rock-salt LaN (Fm-3m) / r2SCAN with spin–orbit coupling (remark: The undoped crystal's own electrons and holes change the coefficient by 10 μV/K or more up to 10¹⁹ per cm³ at 300 K, up to 10²⁰ at 600 K and up to 10²⁰ at 900 K, and the second set's often at heavier doping and lower temperature too. Those values, of which some even have their sign reversed, hang on the gap, and on giving electrons and holes the same relaxation time. r2SCAN usually makes a gap too narrow. HSE06 gives these bands a gap of 0.65 eV) / intrinsic S at 300 K -131 μV K⁻¹ / intrinsic S at 600 K -78 μV K⁻¹ / intrinsic S at 900 K -57 μV K⁻¹
Nb6Ir7Al16 (Fm-3m, #225) / r²SCAN / atomic volume 15.2 A^3/atom
Ca4MgIn3 (R-3m), Hg substituting for In (14-fold site), 1 in 12 / GGA-PBEsol / substitution energy E_sub -0.10 eV
Ca2Au3Al4Sn (P-4m2, #115) / r²SCAN / wavelength of the dip in reflectivity 420 nm / reflectivity at the bottom of the spectral dip 52 %
IrCo7 (Fm-3m, #225) / GGA-PBEsol / density of states N(E) averaged over approximately EF ± 0.2 eV 1.270 states/eV per atom / spin polarization P close to the Fermi level -51.83 % / largest local magnetic moment (spin contribution) 1.921 Bohr magnetons
LiYRhSb (F-43m, #216) / GGA-PBEsol (remark: doubtful) / relative permittivity εr (electronic contribution, averaged over directions) 18.50 / directionally averaged long-wavelength refractive index 4.301
ordered Cd0.2Zn0.8Se (R3m, #160), Li substituting for Cd / DD-RSH-CAM (remark: further charges may be stable) / E(0/-) - E_VBM 0.53 eV / E_CBM - E(0/-) 1.92 eV
SrNiUSe3 (Cmcm, #63) / r²SCAN / enthalpy of formation -1.54 eV/atom
MnCu4Au (Cmmm, #65) / r²SCAN / ⟨V_Bader⟩(Mn) 10.9 Å³ / ⟨V_Bader⟩(Cu) 12.1 Å³ / ⟨V_Bader⟩(Au) 19.4 Å³
MgLa4Ru (F-43m), Mn substituting for Ru, 1 in 4 / BEEF-vdW (remark: doubtful: it includes the strain energy of another functional's geometry) / substitution energy E_sub 1.59 eV
Cu3IrCd8 (Pm-3m), on the lattice of Cu3IrIn8 / r2SCAN+SOC / density of states N(E) averaged over approximately EF ± 0.4 eV 0.389 states/eV per atom
B2 ZrCu / r²SCAN / ⟨V_Bader⟩(Zr) 15.8 Å³ / ⟨V_Bader⟩(Cu) 18.9 Å³